DFT results

compound, symmetry, case, method, remark, result
c-In2O3, -, Cu_i, a hydrogen-like model (on r²SCAN's band mass), a hydrogen-like estimate, "defect's donor level, below the conduction-band bottom 0.03 eV"
ordered BeSn0.5Si0.5As2, "I-4, no. 82", Pd_Si, "r²SCAN, against HSE06's band edges", -, "defect's donor level, below the conduction-band bottom 1.09 eV; defect's acceptor level, above the valence-band top 0.57 eV; defect's deepest level, from the nearer band edge 0.57 eV; peak of the defect's emission 0.63 eV; defect's classical barrier to capture 0.89 eV"
I2 Si1, "P63/m, no. 176", H_i, "r²SCAN+rVV10, against HSE06's band edges", -, "defect's donor level, below the conduction-band bottom 1.26 eV; defect's acceptor level, above the valence-band top 1.21 eV; defect's deepest level, from the nearer band edge 0.65 eV"